Q: What does HSE give for the (110) cubic ordered In0.875Al0.125P surface [F-43m] (terminated by P over In4P2, from the bulk band edges)?
A: The E_vac − E_CBM is 3.93 eV.